We ran r2SCAN with spin–orbit coupling on holes in TiSnO4 (space group Cm) and found that its (PF/τ)_max (300 K) is 5.2 ×10¹⁰ W/(m K² s), its (PF/τ)_max (600 K) is 14 ×10¹⁰ W/(m K² s) and its (PF/τ)_max (900 K) is 22 ×10¹⁰ W/(m K² s).
When MgAg2P2S6 (space group C2/c, no. 15) is calculated with r2SCAN and r2SCAN+rVV10, the high-frequency relative permittivity is 5.81, the lattice contribution to the static dielectric constant is 4.59, the RI is 2.41, the double refraction is 0.407, the sub-gap reflectivity R is 0.171 and the α_el is 33.6 Å³ per formula unit.
When GeNb3S6 (space group P6_3/mcm, no. 193) is calculated with r²SCAN, the Ge RMS displacement per axis at 0 K is 0.058 Å, the Nb RMS displacement per axis at 0 K is 0.034 Å and the S RMS displacement per axis at 0 K is 0.046 Å.
We ran PBEsol on Ag2Mn2AsS6 (space group C2/m, no. 12) (spins alternating (001) planes) and found that its volume per atom is 19.1 Å³ per atom.
We ran r2SCAN+SOC on an iodine-for-tellurium substitution (site 1 of 2) in Sc6As2Te3Se (space group P-1, no. 2) (1 in 9) (remark: doubtful: it includes the strain energy of another functional's geometry) and found that its substitution energy E_sub is 0.90 eV.
We ran r²SCAN on Cu2GaAlS4 (space group I-42m) (at 300 K) and found that its lattice component of thermal conductivity (κ_l) is 9.0 W m-1 K-1, its phonon thermal conductivity of the isotopically pure crystal is 9.0 W m-1 K-1, its phonon thermal conductivity κ_ph in grains of size 100 nm is 3.6 W m-1 K-1, its thermal diffusivity of the lattice is 4.5 mm²/s, its isochoric volumetric heat capacity is 1.98 MJ/(m³ K) and its anharmonic phonon linewidth as a percentage of phonon frequency (weighted by heat capacity) is 2.6.
We ran r²SCAN on Bi2BaB2O7 (space group R32, no. 155) and found that its ΔE_f is -2.18 eV per atom.
We ran r2SCAN+rVV10 on Cmc21 Al4CO4(010) on P-4m2 Si3Ge(210) [diamond structure (310)] and found that its ideal work of separation is 1.88 J/m2, its shortest interatomic distance across the interface is 1.74 Å and its interface dipole Δ is -0.39 eV.
We ran r²SCAN on Ga4Ir4Ba3 (space group I-43m, no. 217) and found that its L* value is 74, its CIELAB a* (+ red, − green) is 1, its CIE b* is 18 and its CIELAB chroma is 18.
We ran r2SCAN+D4 on CaAlInO4 (space group P21/m) and found that its calculated band gap is 3.49 eV.
We ran r²SCAN on neodymium tungstate (Nd2W3O12) (space group C2/c, no. 15) and found that its ratio of bulk modulus to shear modulus is 2.00, its longitudinal sound velocity is 4.12 km/s, its shear sound velocity is 2.26 km/s, its average sound velocity is 2.52 km/s, its Debye temperature (Θ_D) is 307 K and its minimum lattice thermal conductivity κ_min is 0.81 W m-1 K-1.
We ran r²SCAN on a random alloy of ZnSe0.964O0.036 (space group F-43m) and found that its ΔE_f is -0.86 eV per atom.